| crystal | space group | system | theory | remark | result |
|---|---|---|---|---|---|
| Cu2 Li1 S3 Se1 Ta1 | Imm2 | - | PBEsol | doubtful | harmonic average of the effective mass of holes over crystal directions 0.785 m_0 |
| cadmium gallium oxide (CdGa$_2$O$_4$) | P$\bar{4}$2m | - | LDA | doubtful | harmonic average of the effective mass of holes over crystal directions 0.708 m_0 |
| Sr4ZnCdSi4O2S12 | P-4 | +3% uniaxial strain along [100], other dimensions held | PBEsol | doubtful | harmonic average of the effective mass of holes over crystal directions 1.330 m_0 |
| CaAl2S4 | I422 | +1.6% uniaxial strain along [100], other dimensions held | r2SCAN | - | harmonic average of the effective mass of holes over crystal directions 1.186 m_0; E$_{strained}$ − E$_{unstrained}$ 0.791 meV atom⁻¹; σ (uniaxial, tension positive) 0.855 GPa |
| Cs2KRbSe2 | P-4m2 | - | r2SCAN | doubtful | harmonic average of the effective mass of holes over crystal directions 2.302 m_0 |
| La2 Lu1 Mg3 N3 O3 | C2/m | - | r2SCAN | doubtful | harmonic average of the effective mass of holes over crystal directions 0.920 m_0 |
| H7 N1 S1 Si2 | Cc | +1.5% biaxial strain in the (001) plane, other dimensions held | LDA | doubtful | harmonic average of the effective mass of holes over crystal directions 1.792 m_0 |
| C5FeO5 | C2/c | at 1 GPa | LDA | doubtful | harmonic average of the effective mass of holes over crystal directions 6.188 m_0 |